ScNiPdPt [Pmmm] by DFT (r2SCAN) => relative change in magnetic moment per unit volumetric strain, (dM/M)/(dV/V) 0.96, bulk modulus of elasticity 177 GPa
Ca₃Mg₂Au₂P₄ [P3̄m1] by DFT (r2SCAN) => imaginary part of the interband dielectric function at 0.5 eV 6.7, imaginary part of the interband dielectric function at 0.75 eV 5.0, imaginary part of the interband dielectric function at 1 eV 3.7, imaginary part of the interband dielectric function at 1.25 eV 3.0, imaginary part of the interband dielectric function at 1.5 eV 2.7, imaginary part of the interband dielectric function at 2 eV 3.1
VBiO₅ [C2/c], under biaxial strain of +1.5% in the (001) plane, other dimensions fixed by DFT (PBEsol) => lowest Γ-point phonon frequency excluding acoustic modes (imaginary reported as negative) 39.00 cm-1
Fe4Rh [R-3m] by DFT (r2SCAN) => plasma frequency 5.44 eV, Fermi velocity vF (rms) 6.07 ×10⁵ m/s, ρλ 12.2 ×10⁻¹⁶ Ω m², lowest plasma frequency ωp 5.37 eV, largest principal plasma frequency 5.47 eV, ρ × λ (best axis) 11.8 ×10⁻¹⁶ Ω m²
CsRbAgP [P2₁/m] by r2SCAN+rVV10 => electron effective mass me* along the b direction 0.26 m0, CB effective mass me* at 5° from the a* direction 0.47 m0, conduction-band effective mass at 5° from the c axis 0.58 m0
LaNiCu₂ [R3m] by DFT (r2SCAN) => 450 nm reflectance 53 %, 550 nm reflectance 57 %, 633 nm reflectance 59 %, 650 nm reflectance 60 %
Ac₅Nb₂O₁₂ [C2/m] by DFT (r2SCAN) => mean atoms-in-molecules (AIM) charge on Ac 2.28 e, mean atoms-in-molecules (AIM) charge on Nb 2.62 e, mean atoms-in-molecules (AIM) charge on O -1.39 e
Sc₅AgAl₄ [P4/mmm] by DFT (r2SCAN) => minimum Sc–Al interatomic distance 2.91 Å, minimum Sc–Ag interatomic distance 2.95 Å
SrAl₂Te₄ [Cccm] by hybrid DFT (HSE06) => calculated direct band gap 2.33 eV, calculated band-gap energy (incl. SOC) 2.01 eV, calculated min. direct gap (incl. SOC) 2.25 eV
Pu3V2N6 [I4/mmm] by DFT (r2SCAN) => atomic volume 13 A^3/atom
LiBiS2 [Fd-3m] by HSEsol => optical dielectric constant 8.70, lowest zone-center optical phonon frequency 41 cm-1, maximum phonon frequency ω_max at Γ (with NAC) 318 cm-1, mean wavenumber of the polar vibrational modes 72 cm-1
Sr₂Ca₂SbBiO [I4mm], ε_[001] = +1%, uniaxial by r2SCAN+D4+SOC => E_strained − E_unstrained 0.642 meV/atom, σ (uniaxial, tension positive) 0.723 GPa